formula & symmetry & functional & result \\
\hline
RbTlI2O6 & Pm & r2SCAN meta-GGA & cell volume 186.2 Å³; number of atoms in the cell 10 \\
In$_4$Al$_2$NP$_5$ & Pm & HSE06 hybrid DFT & unit cell volume (Z = 1) 263.7 Å³ \\
ZrTaC$_2$ (zirconium tantalum carbide) & R$\bar{3}$m & r2SCAN meta-GGA & unit-cell volume (hexagonal axes) 143.8 Å³; number of formula units Z 3 \\
Li4GaGe & Amm2 & r2SCAN meta-GGA & volume of the unit cell 179.4 Å³; number of formula units Z 2 \\
Sr-Pd-Au compound Sr$_4$Pd$_2$Au & R$\bar{3}$m & GGA-PBEsol & unit-cell volume (hexagonal axes, Z = 3) 612.5 Å³; volume per atom 29.16 Å³ \\
Bi$_3$SbSe$_3$Te$_3$ & Cm & PBE+D3(BJ) & volume of the unit cell 608.3 Å³; number of atoms in the cell 20 \\
Hf-Nb-Rh-Zn compound HfNb$_2$Rh$_6$Zn$_3$ & Immm & HSE06 hybrid DFT & unit cell volume 353.4 Å³; number of formula units Z 2; volume per atom 14.73 Å³ \\
Li$_3$AgI$_4$ (lithium silver iodide) & Amm2 & HSE06 hybrid DFT & unit-cell volume 539.0 Å³; number of formula units Z 2; volume per atom 33.69 Å³ \\
TaTiSi (tantalum titanium silicide) & P4/mbm & HSE06 hybrid DFT & unit cell volume (12 atoms) 187.3 Å³ \\
CeCu2P2 & P-3m1 & r2SCAN meta-GGA & unit cell volume (Z = 1) 86.75 Å³ \\
Co-Fe compound Co$_3$Fe & Pm$\bar{3}$m & SevenNet-l3i5 (machine-learned potential) & unit cell volume (4 atoms) 44.68 Å³ \\
SmHg2Ga2 & I4/mmm & r2SCAN meta-GGA & unit cell volume (Z = 2) 215.7 Å³ \\
Sr-In-Ag compound SrIn$_2$Ag & P4/mmm & PET-OMat-S (machine-learned potential) & volume of the conventional unit cell 106.0 Å³; number of formula units Z 1 \\
HfTa3Pt4Si4 & Pm & r2SCAN+SOC & unit-cell volume 182.8 Å³; number of formula units Z 1; volume per atom 15.24 Å³ \\
CoPd$_5$Te$_4$ (cobalt palladium telluride) & I222 & r2SCAN meta-GGA & cell volume V 385.2 Å³; number of atoms in the cell 20 \\
Ta$_2$O$_5$ (tantalum oxide) & Cmmm & MACE-MPA-0 (machine-learned potential) & unit-cell volume (14 atoms) 198.8 Å³ \\
AgCdC$_{12}$ (silver cadmium carbide) & P6/mmm & GFN1-xTB (tight binding) & unit cell volume 205.6 Å³; number of formula units Z 1 \\
NaSr$_4$B$_3$N$_6$ & Im$\bar{3}$m & rVV10 & volume of the conventional unit cell 434.3 Å³; number of formula units Z 2 \\
Cs$_3$NaO$_2$ (cesium sodium oxide) & R$\bar{3}$m & r2SCAN+rVV10 & cell volume (hexagonal axes) 1073 Å³; number of atoms in the cell 36 \\
BiNbO4 & Pnna & r2SCAN meta-GGA & unit cell volume (Z = 4) 335.9 Å³; volume per atom 13.99 Å³ \\
LiNO3 & R-3c & DFT-LDA & volume of the conventional unit cell (hexagonal axes) 261.3 Å³; number of atoms in the cell 30; volume per atom 8.709 Å³ \\
SbAs$_3$N$_4$O$_4$ & P1 & r2SCAN meta-GGA & conventional cell volume (Z = 1) 192.9 Å³ \\
YMgBiSb (yttrium magnesium bismuth antimonide) & P4/nmm & GGA-PBE & volume of the unit cell (8 atoms) 217.3 Å³; volume per atom 27.16 Å³ \\
cubic AlBr$_6$Cs$_2$Li & #225 & r2SCAN+rVV10 & unit cell volume (Z = 4) 1183 Å³ \\
ZnSnN$_2$ (zinc tin nitride) & Ima2 & r2SCAN meta-GGA & unit-cell volume (16 atoms) 270.8 Å³ \\
RbTcF6 & Fm-3m & AM05 & volume of the conventional unit cell 831.7 Å³; number of atoms in the cell 32 \\
CuO (copper oxide) & P4$_2$/mmc & DFT-LDA & unit cell volume (Z = 2) 41.99 Å³ \\
Y$_6$AlGaC$_2$ (yttrium aluminum gallium carbide) & Fm$\bar{3}$m & MACE-MPA-0 (machine-learned potential) & cell volume 914.8 Å³; number of atoms in the cell 40 \\
TaOCl$_2$Br & C2/m & vdW-DF-C09 & unit-cell volume 455.3 Å³; number of formula units Z 4 \\
Ni-In-Sn compound Ni$_2$In$_3$Sn & Fmm2 & GGA-PBEsol & unit cell volume (Z = 4) 434.2 Å³ \\
InAuSb$_2$ (indium gold antimonide) & P3m1 & r2SCAN+rVV10 & unit-cell volume 124.8 Å³; number of formula units Z 1 \\
Nb$_3$CrC$_2$N$_2$ & Cm & PET-OMat-S (machine-learned potential) & unit cell volume (16 atoms) 171.1 Å³; volume per atom 10.69 Å³ \\